Compound, Symmetry, observed, Functional, Remark, Result
TmBi2O4Br, "P4/mmm, tetragonal", -, r²SCAN, 4f levels left out, convex hull distance ΔE_hull 0.0 meV per atom; ρ 8.87 g/cc; formation enthalpy with spin-orbit coupling -2.113 eV atom⁻¹
Ca2Cr2O7, "P-1, triclinic", -, r²SCAN+U, -, convex hull distance ΔE_hull 55 meV per atom; ρ 3.47 g/cc
Na2Np2HfS6, C2/m, -, r²SCAN, -, convex hull distance ΔE_hull 43 meV per atom; cohesive energy 5.07 eV atom⁻¹; ρ 5.43 g/cc; formation enthalpy with spin-orbit coupling -1.845 eV atom⁻¹
BiBrCl4, "C2/c, monoclinic", -, r²SCAN+rVV10, -, convex hull distance ΔE_hull 56 meV per atom; cohesive energy 2.35 eV atom⁻¹; ρ 3.72 g/cc; formation enthalpy with spin-orbit coupling -0.736 eV atom⁻¹
Cs2MgSiS4, "Fddd, orthorhombic", -, r²SCAN+rVV10, -, convex hull distance ΔE_hull 27 meV per atom; cohesive energy 3.98 eV atom⁻¹; ρ 3.03 g/cc
Fr2TlBiI6, "Fm-3m, cubic", -, r²SCAN+rVV10, -, convex hull distance ΔE_hull 38 meV per atom; ρ 5.43 g/cc; formation enthalpy with spin-orbit coupling -0.996 eV atom⁻¹
C18H54B2P2Si4, P-1, -, r²SCAN+rVV10, -, convex hull distance ΔE_hull 65 meV per atom; cohesive energy 4.01 eV atom⁻¹; ρ 1.11 g/cc
PuBO3, P21/m, -, r²SCAN, -, convex hull distance ΔE_hull 32 meV per atom; cohesive energy 6.70 eV atom⁻¹; ρ 8.28 g/cc; formation enthalpy with spin-orbit coupling -3.090 eV atom⁻¹
P2TeO7, "P-1, triclinic", P2TeO7 (phase not stated): formation enthalpy -1925.9 kJ/mol (298 K), r²SCAN, -, convex hull distance ΔE_hull 0.0 meV per atom; cohesive energy 4.80 eV atom⁻¹; ρ 3.69 g/cc; formation enthalpy with spin-orbit coupling -1.902 eV atom⁻¹
CaSO4, P6422, "density 2558 kg/m³ (γ (soluble anhydrite), hexagonal, may retain under 0.05 H2O, X-ray density); CaSO4 (Cmcm): cohesive energy 2887.8 kJ/mol (298 K, enthalpy of atomisation at 298.15 K)", r²SCAN, -, convex hull distance ΔE_hull 13 meV per atom; cohesive energy 5.11 eV atom⁻¹; ρ 2.55 g/cc
Cs2TiTe2Se, "P-1, triclinic", -, r²SCAN+rVV10, -, convex hull distance ΔE_hull 32 meV per atom; cohesive energy 3.62 eV atom⁻¹; ρ 4.15 g/cc; formation enthalpy with spin-orbit coupling -1.254 eV atom⁻¹
C18H16FN, "P-1, triclinic", -, r²SCAN+rVV10, -, convex hull distance ΔE_hull 201 meV per atom; cohesive energy 5.12 eV atom⁻¹; ρ 1.40 g/cc
Ca3SbP, "Pnma, orthorhombic", -, r²SCAN+rVV10, -, convex hull distance ΔE_hull 0.0 meV per atom; cohesive energy 3.88 eV atom⁻¹; ρ 2.99 g/cc; formation enthalpy with spin-orbit coupling -1.287 eV atom⁻¹
LiPbNpBr6, "P-31c, trigonal", -, r²SCAN+rVV10, -, convex hull distance ΔE_hull 56 meV per atom; cohesive energy 3.61 eV atom⁻¹; ρ 5.36 g/cc; formation enthalpy with spin-orbit coupling -1.489 eV atom⁻¹
CsAgCdTe2, I-4m2, -, r²SCAN+rVV10, -, convex hull distance ΔE_hull 0.0 meV per atom; cohesive energy 2.78 eV atom⁻¹; ρ 6.10 g/cc; formation enthalpy with spin-orbit coupling -0.718 eV atom⁻¹
Rb2NiFeSe4, "Fddd, orthorhombic", -, r²SCAN+rVV10, -, convex hull distance ΔE_hull 43 meV per atom; cohesive energy 3.60 eV atom⁻¹; ρ 4.42 g/cc